DFT results

Calculations on tetragonal BAlP2 (P-4m2, no. 115) with DFT-PBEsol yield a unit cell volume of 62.82 Å³ and a number of atoms in the cell of 4. Calculations on In2Sn7 (P-31m) with DFT (r2SCAN) yield a unit cell volume (Z = 1) of 245.4 Å³. Calculations on cubic Ca3SiO (Pm-3m, no. 221) with DFT-PBE yield a unit cell volume of 104.9 Å³ and a number of atoms in the cell of 5. With OFR2, we obtain for tetragonal AuPtCa2N (P4/mmm, no. 123) a unit cell volume (Z = 1) of 94.26 Å³ and a volume per atom of 18.85 Å³. Calculations on monoclinic Bi2Sn2Te4S (Cm, no. 8) with DFT (LDA) yield a unit cell volume of 572.7 Å³ and a number of atoms in the cell of 18. With DFT-PBEsol, we obtain for monoclinic Ni8GeSi7 (Pm, no. 6) a unit cell volume of 191.7 Å³ and a number of formula units Z of 1. With SevenNet-l3i5 (machine-learned potential), we obtain for rhombohedral Na3AsSe3 (R3c, no. 161) a unit cell volume (hexagonal axes) of 1112 Å³ and a number of atoms in the cell of 42. Calculations on KTi4As5 (P-6m2) with DFT-PBEsol yield a unit cell volume (Z = 1) of 190.9 Å³. Calculations on monoclinic RhTl2S3 (P2_1/m, no. 11) with DFT (r2SCAN) yield a unit cell volume (Z = 2) of 264.1 Å³. Calculations on orthorhombic Rh3Pt (Cmmm, no. 65) with DFT (LDA) yield a unit cell volume of 109.2 Å³, a number of atoms in the cell of 8 and a volume per atom of 13.65 Å³. Calculations on rhombohedral Sn2Si7C (R3m, no. 160) with PET-OMat-S (machine-learned potential) yield a unit cell volume (hexagonal axes) of 627.0 Å³ and a number of atoms in the cell of 30. With SOGGA, we obtain for monoclinic PtTaGe (P2_1/m, no. 11) a unit cell volume (6 atoms) of 94.49 Å³. With DFT-PBEsol, we obtain for Y2Fe3Al (R-3m) a unit cell volume (hexagonal axes) of 289.0 Å³ and a number of formula units Z of 3. With PBE+D3, we obtain for cubic LiAgS (F-43m, no. 216) a unit cell volume of 206.1 Å³ and a number of formula units Z of 4. Calculations on K5Fe8Te10 (I4/m) with DFT (r2SCAN) yield a unit cell volume (46 atoms) of 1310 Å³. Calculations on rhombohedral Sr2NaNI2 (R-3m, no. 166) with DFT (r2SCAN) yield a unit cell volume (hexagonal axes) of 514.4 Å³ and a number of formula units Z of 3. With vdW-DF2, we obtain for scheelite-type barium tungstate a unit cell volume (Z = 4) of 431.0 Å³. Calculations on orthorhombic MgSnPBi (I2_12_12_1, no. 24) with TPSS yield a unit cell volume of 493.3 Å³ and a number of atoms in the cell of 16. With MACE-MPA-0 (machine-learned potential), we obtain for tetragonal AlCoPt2 (P4/mmm, no. 123) a unit cell volume (4 atoms) of 56.13 Å³. With EAM (force field), we obtain for monoclinic NiPt3Mo (C2/c, no. 15) a unit cell volume (20 atoms) of 285.7 Å³. Calculations on tetragonal Mn5TcCr4H10 (P4/mmm, no. 123) with DFT (r2SCAN) yield a unit cell volume (Z = 1) of 145.0 Å³ and a volume per atom of 7.250 Å³. Calculations on LaZn2HgSi (I4mm) with r2SCAN+SOC yield a unit cell volume of 202.1 Å³ and a number of formula units Z of 2. With vdW-DF3-opt1, we obtain for rhombohedral cadmium telluride (R3m, no. 160) a unit cell volume (hexagonal axes, Z = 9) of 625.8 Å³ and a volume per atom of 34.77 Å³. With PET-MAD-S 1.6 (machine-learned potential), we obtain for cubic IrBaGe (P2_13, no. 198) a unit cell volume of 307.7 Å³ and a number of formula units Z of 4. With DFT-PBEsol, we obtain for orthorhombic AlScY2N4 (Pmm2, no. 25) a unit cell volume of 97.24 Å³, a number of atoms in the cell of 8 and a volume per atom of 12.16 Å³. With r2SCAN+rVV10, we obtain for monoclinic Sn3Ag2Te4 (C2/m, no. 12) a unit cell volume (Z = 2) of 520.4 Å³. With hybrid DFT (HSE06), we obtain for cubic CoKRb2H6 (Fm-3m, no. 225) a unit cell volume (Z = 4) of 592.3 Å³. With PBE+D3(BJ), we obtain for monoclinic Sb2AlP2As (Cm, no. 8) a unit cell volume (24 atoms) of 639.7 Å³. Calculations on orthorhombic zirconium silicate (Cmmm, no. 65) with AM05 yield a unit cell volume of 124.1 Å³ and a number of atoms in the cell of 12. With DFT (r2SCAN), we obtain for Sr2Ni4GeSb3 (P-4m2) a unit cell volume of 197.4 Å³, a number of atoms in the cell of 10 and a volume per atom of 19.74 Å³. Calculations on In2Al2As3Sb (R3m) with rev-vdW-DF2 yield a unit cell volume (hexagonal axes) of 661.9 Å³, a number of formula units Z of 3 and a volume per atom of 27.58 Å³. Calculations on cubic Pt3Ta (Pm-3m, no. 221) with DFT-PBEsol yield a unit cell volume of 61.69 Å³ and a number of formula units Z of 1.